Simulation summary

PdCu₄Ag₂In₂ [#12] was studied in PET-OMat-S (machine-learned potential), where its unit-cell volume (18 atoms) equals 282.8 Å³ and its volume per atom equals 15.71 Å³.
Within r2SCAN+rVV10, VO(OH)₂ [#15] is found to have a unit-cell volume (24 atoms) of 199.4 Å³.
Sb2SSeTe [R3m] was studied in r2SCAN+D4, where its unit-cell volume (hexagonal axes, Z = 3) equals 421.1 Å³.
Within PET-MAD-S 1.6 (machine-learned potential), Ba₂GeP₂ [#14] is found to have a unit-cell volume (20 atoms) of 597.1 Å³.
La₃TiO₆ [#36] was studied in r2SCAN+U+rVV10, where its unit-cell volume equals 638.4 Å³ and its number of atoms in the cell equals 40.
Within r²SCAN, Ag₂HgRhF₈ [#10] is found to have a unit-cell volume of 178.1 Å³ and a number of atoms in the cell of 12.
CoCu [R-3m] was studied in r²SCAN, where its unit-cell volume (hexagonal axes, Z = 6) equals 132.8 Å³.
NaLaHf₂O₆ [#225] was studied in r²SCAN (remark: doubtful), where its unit-cell volume (Z = 4) equals 547.2 Å³.
BaPoI [P4/nmm] was studied in r2SCAN+rVV10, where its unit-cell volume equals 239.9 Å³, its number of formula units Z equals 2 and its volume per atom equals 39.99 Å³.
Ti₃PtN [#47] was studied in r2SCAN+SOC, where its unit-cell volume (Z = 1) equals 67.59 Å³ and its volume per atom equals 13.52 Å³.
MgPdAg₆ [#69] was studied in r²SCAN, where its unit-cell volume equals 542.4 Å³ and its number of formula units Z equals 4.
SrVO₂ [#166] was studied in r²SCAN (remark: not the ground state), where its unit-cell volume (hexagonal axes, Z = 3) equals 155.6 Å³ and its volume per atom equals 12.97 Å³.
Mg₃Au₃Ge [#166] was studied in GGA-PBEsol, where its unit-cell volume (hexagonal axes, Z = 3) equals 401.4 Å³.
Within r2SCAN+rVV10, Ag₇Te₃S [#8] is found to have a unit-cell volume (Z = 2) of 515.9 Å³.
YAgGa [#12] was studied in HSE, where its unit-cell volume equals 255.1 Å³, its number of formula units Z equals 4 and its volume per atom equals 21.26 Å³.
Within r²SCAN, Zn₃TiO₅ [#29] is found to have a unit-cell volume of 823.0 Å³ and a number of formula units Z of 8.